With PET-OMat-S (machine-learned potential), we obtain for Mn2FeZn (F-43m, cubic) a min. optical phonon freq. at Γ (imag. as negative) of 198.9 cm-1.

Calculations on the (010) surface of Fe2GeO5 (P-1) (ending in Fe2O4 over FeGe2O4) with r2SCAN+U yield a theoretical electronic band gap of the surface of 1.88 eV.

With r²SCAN, we obtain for Co2Zn2Ge (P-3m1, trigonal) a crystallographic density Dx of 8.042 g/cm^3, an average nearest-neighbour interatomic distance of 2.397 Å, a lattice parameter along the a axis of 3.936 Å, a lattice parameter c of 4.944 Å and an average distance from the Zn site to its 11 nearest neighbors of 2.665 Å.

With r2SCAN+rVV10, we obtain for C10H10Li2O8S2 (P21/c) a S 3p orbital occupancy per atom of 1.5 and a VBM-referenced center of mass of the occupied S 3p partial DOS of -7.25 eV.

With r²SCAN, we obtain for K6Si2O7 (P21/c) a low-frequency dielectric constant of 7.0.

Calculations on rubidium 2-thiobarbiturate (C2/m, monoclinic) with r²SCAN yield an elastic constant C46 of -4.8 GPa.

Calculations on EuCuP (P63/mmc, hexagonal) with r²SCAN yield a CIE 1976 lightness of 69, a colour parameter a* of -3, a yellowness (b*) of -3 and a C*ab of 4.

With r2SCAN+rVV10 with HSE06 band edges, we obtain for the I41/a SrWO4(001)/F-43m AlP(100) interface a valence-band offset (film minus the substrate) of -3.69 eV and a conduction-band offset (film minus the substrate) of -0.01 eV.

With r²SCAN, we obtain for BaAg2SnGe (I4mm, tetragonal) a real part of the dielectric function at 633 nm of 3.3 and an imaginary part of the dielectric function at 633 nm of 12.

Calculations on Be15Al4O21 (Cm, monoclinic) with G₀W₀@r2SCAN, before the exciton yield a theoretical Eg (G0W0, no excitonic correction) of 10.58 eV.

With r2SCAN+rVV10, we obtain for Ca2Au2Sb (Immm) a theoretical electronic band gap Eg with SOC included of 0.00 eV.

With r2SCAN with HSE06 band edges, we obtain for AuCu3 on β-Ga2O3(001) (remark: this method failed its lab check) an Ec − EF at the interface of 1.43 eV and an EF − Ev at the interface of 2.76 eV.

Calculations on the Tm_In defect in indium vanadate-III (at the chemical potential limit most favorable to the defect) with r2SCAN with HSE06 band edges yield a ΔEf(q = 0) with the Fermi energy at the VBM of 0.62 eV.

With linear response in r2SCAN, we obtain for Ta3Sb (Pm-3n, cubic) an e-ph coupling parameter λ from the r²SCAN meta-GGA of 0.37.

With HSE06 + SOC, we obtain for holes in SrCl2·6H2O (P321, trigonal) a maximum S²σ/τ at room temperature of 13 ×10¹⁰ W/(m K² s), a maximum S²σ/τ at 600 K of 21 ×10¹⁰ W/(m K² s) and a maximum S²σ/τ at 900 K of 22 ×10¹⁰ W/(m K² s).

With rev-vdW-DF2, we obtain for SrRh2Sn2 (I4/mmm, tetragonal) a cell volume per atom of 23.5 Å^3/atom.